DFT results

r²SCAN+D3(BJ) predicts that HfS5 [Cmcm, orthorhombic] has a n at 193 nm of 2.261 and an Im(ñ) at 193 nm of 1.818.